Computed values

When a Se-on-O antisite defect in Tb3ONSe2 [C2/m] is calculated with r2SCAN with HSE06 band edges (remark: 4f levels left out), the (+2/0) CTL above the VBM is 1.14 eV and the (+2/0) CTL below the CBM is 1.79 eV.